| crystal | space group | system | method | remark | result |
|---|---|---|---|---|---|
| PrBO3 | Pnma | Si on B's site | DD-RSH-CAM | further charges may be stable; 4f levels left out | transition level above valence band (+1/-1) 4.97 eV; transition level below conduction band (+1/-1) 3.06 eV |
| monoclinic ZrO2 | P21/c | B on O's site, site 4e at 0.43 0.17 0.66 | HSE06 hybrid DFT | further charges may be stable | transition level above valence band (+3/+1) 3.68 eV; transition level below conduction band (+3/+1) 1.58 eV; transition level above valence band (+1/-1) 4.48 eV; transition level below conduction band (+1/-1) 0.78 eV; transition level above valence band (-1/-3) 4.72 eV; transition level below conduction band (-1/-3) 0.54 eV |
| rhombohedral AgBiS2 (silver bismuth sulphide) | R-3m, No. 166 | F_{S} defect | r2SCAN with HSE06 band edges | further charges may be stable | transition level above valence band (+1/-1) 1.02 eV; transition level below conduction band (+1/-1) 0.09 eV |
| monoclinic BiGaIr2S6 | P21/m, No. 11 | Sn_{Bi} defect | r2SCAN with HSE06 band edges | - | transition level above valence band (0/-1) 0.14 eV; transition level below conduction band (0/-1) 1.51 eV |
| A-type yttrium sesquioxide | P-3m1, No. 164 | Zr_{Y} defect | HSE06 hybrid DFT | - | transition level above valence band (+1/0) 5.05 eV; transition level below conduction band (+1/0) 0.69 eV; transition level above valence band (0/-1) 5.20 eV; transition level below conduction band (0/-1) 0.54 eV |
| monoclinic CaAgScS3 | P21/m, No. 11 | Sc_{Ca} defect | r2SCAN with HSE06 band edges | - | transition level above valence band (+1/0) 1.54 eV; transition level below conduction band (+1/0) 0.02 eV |
| triclinic C9H21P | P-1, No. 2 | N_{C} defect, 2i site at (0.22, 0.33, 0.44) | r2SCAN+rVV10 with HSE06 band edges | - | transition level above valence band (+1/0) 2.26 eV; transition level below conduction band (+1/0) 3.36 eV; transition level above valence band (0/-1) 2.99 eV; transition level below conduction band (0/-1) 2.63 eV |
| α-aluminum(III) oxide | - | Si_{Al} defect | PBE0 | - | transition level above valence band (+1/-1) 7.43 eV |
| monoclinic RbZn4(BO3)3 | P2/c, No. 13 | Ba_{Rb} defect | r2SCAN with HSE06 band edges | - | transition level above valence band (+1/-1) 4.27 eV; transition level below conduction band (+1/-1) 0.50 eV |
| orthorhombic Sr2ZnS3 | Pnma, No. 62 | Zn_{S} defect, 4c lattice site at (0.01, 0.25, 0.4) in reduced coordinates | HSE06 hybrid DFT | - | transition level above valence band (-1/-2) 2.93 eV; transition level below conduction band (-1/-2) 0.45 eV |
| rhombohedral CaSnF6 | R-3, No. 148 | O_{F} defect | HSE06 hybrid DFT | - | transition level above valence band (+2/+1) 0.41 eV; transition level below conduction band (+2/+1) 7.73 eV; transition level above valence band (+1/0) 2.01 eV; transition level below conduction band (+1/0) 6.13 eV; transition level above valence band (0/-1) 5.08 eV; transition level below conduction band (0/-1) 3.07 eV |
| a-O0.6667Hf0.3333 | - | Si_{Hf} defect, mean across sites | HSE06 hybrid DFT | this method failed its lab check; a learned potential made the glass; the carrier often lies away from the defect | transition level above valence band (0/-1) 4.93 eV; transition level below conduction band (0/-1) 0.69 eV; transition level above valence band (-1/-2) 4.49 eV; transition level below conduction band (-1/-2) 1.12 eV |
| monoclinic AgZnPO4 (silver zinc phosphate) | P21, No. 4 | Zn_{Ag} defect, Wyckoff position 2a (0.04, 0, -0.0) | HSE06 hybrid DFT | - | transition level above valence band (+1/0) 3.81 eV; transition level below conduction band (+1/0) 0.09 eV; transition level above valence band (0/-1) 3.87 eV; transition level below conduction band (0/-1) 0.02 eV |
| B1 magnesium monoxide | - | Li_{i} defect | HSE06 hybrid DFT | - | transition level above valence band (+1/0) 6.49 eV; transition level below conduction band (+1/0) 0.05 eV |
| HfZrO4 | Pc | Ga on Hf's site next to Ga on Hf's site, an ordered alloy | r2SCAN meta-GGA | some electrons of Ga_Hf–Ga_Hf(-4) may be the host's own | transition level above valence band (-2/-4) 4.47 eV |
| CaP | P-62m | C on P's site, site 2e at 0 0 0.3 | r2SCAN with HSE06 band edges | - | transition level above valence band (+1/0) 0.33 eV; transition level below conduction band (+1/0) 0.68 eV; transition level above valence band (0/-1) 0.79 eV; transition level below conduction band (0/-1) 0.21 eV |
| orthorhombic Rb2Pt3S4 | Fmmm, No. 69 | v_{Rb} defect | r2SCAN+rVV10 with HSE06 band edges | further charges may be stable | transition level above valence band (0/-1) 0.45 eV; transition level below conduction band (0/-1) 1.91 eV |
| rhombohedral samarium oxide fluoride | - | v_{F} defect | DD-RSH-CAM | further charges may be stable; 4f levels left out | transition level above valence band (+1/0) 6.11 eV; transition level below conduction band (+1/0) 1.89 eV; transition level above valence band (0/-1) 6.70 eV; transition level below conduction band (0/-1) 1.30 eV |
| HgCd3Te4 | I-42m | Te vacancy | DD-RSH-CAM | further charges may be stable | transition level above valence band (+2/0) 0.79 eV; transition level below conduction band (+2/0) 0.68 eV |
| rhombohedral ZnAl10O16 | R3m, No. 160 | v_{O} defect, Wyckoff 9b, (x, y, z) = (0.19, 0.81, 0.02) | DD-RSH-CAM | further charges may be stable | transition level above valence band (+2/+1) 4.58 eV; transition level below conduction band (+2/+1) 3.92 eV; transition level above valence band (+1/0) 5.01 eV; transition level below conduction band (+1/0) 3.50 eV |
| bixbyite diindium trioxide | Ia-3, No. 206 | nearest-neighbor Ge_{In}–Mg_{In} pair | r2SCAN meta-GGA | - | transition level above valence band (+1/0) -0.02 eV |
| CuAu-ordered InAlAs2 | P-4m2, No. 115 | Al_{i} defect | r2SCAN+rVV10 with HSE06 band edges | further charges may be stable | transition level above valence band (+3/+2) 0.69 eV; transition level below conduction band (+3/+2) 0.84 eV; transition level above valence band (+1/0) 1.52 eV; transition level below conduction band (+1/0) 0.01 eV |
| a-O0.6364Zr0.1818Al0.1818 | - | B_{i} defect, mean across sites | HSE06 hybrid DFT | this method failed its lab check; a learned potential made the glass; the carrier often lies away from the defect | transition level above valence band (+3/+2) 4.01 eV; transition level below conduction band (+3/+2) 1.27 eV |
| monoclinic SrAlF5 (strontium pentafluoroaluminate) | P21/c, No. 14 | S_{F} defect, Wyckoff 4e, x = 0.22, y = 0.61, z = 0.85 | HSE06 hybrid DFT | further charges may be stable | transition level above valence band (0/-1) 5.33 eV; transition level below conduction band (0/-1) 4.49 eV |
| orthorhombic MgHg2Se3 | Imm2, No. 44 | Hg_{i} defect | HSE06 hybrid DFT | further charges may be stable | transition level above valence band (+2/+1) 0.95 eV; transition level below conduction band (+2/+1) 0.02 eV; transition level above valence band (+1/0) 0.97 eV; transition level below conduction band (+1/0) 0.00 eV |
| tetragonal Nb2Ir2GaSb | I-42d, No. 122 | Se_{Sb} defect | r2SCAN with HSE06 band edges | further charges may be stable | transition level above valence band (+1/0) 0.97 eV; transition level below conduction band (+1/0) 0.01 eV |
| PbAs2O6 | P-31m | Tl on Pb's site | DD-RSH-CAM | - | transition level above valence band (+1/0) 1.43 eV; transition level below conduction band (+1/0) 3.53 eV; transition level above valence band (0/-1) 2.02 eV; transition level below conduction band (0/-1) 2.93 eV |
| tetragonal Ba2OTe | P4/nmm, No. 129 | H_{i} defect | DD-RSH-CAM | - | transition level above valence band (+1/-1) 2.81 eV; transition level below conduction band (+1/-1) 0.39 eV |
| monoclinic Sr3Ga2P4 | C2/c, No. 15 | C_{P} defect, at (0.16, 0.08, 0.58), Wyckoff 8f | HSE06 hybrid DFT | - | transition level above valence band (0/-1) 0.25 eV; transition level below conduction band (0/-1) 1.52 eV |
| tetragonal Be(H2PO2)2 (beryllium phosphinate) | P41212, No. 92 | v_{H} defect | HSE06 hybrid DFT | - | transition level above valence band (+1/-1) 4.05 eV; transition level below conduction band (+1/-1) 3.46 eV |
| Mg3WN4 | Pmn21 | interstitial N | r2SCAN with HSE06 band edges | further charges may be stable | transition level above valence band (0/-1) 2.88 eV; transition level below conduction band (0/-1) 1.94 eV; transition level above valence band (-1/-3) 4.07 eV; transition level below conduction band (-1/-3) 0.75 eV |
| tetragonal Mg2HgZnSe4 | I-42m, No. 121 | v_{Se} defect | r2SCAN+rVV10 with HSE06 band edges | further charges may be stable | transition level above valence band (+2/0) 0.92 eV; transition level below conduction band (+2/0) 1.22 eV |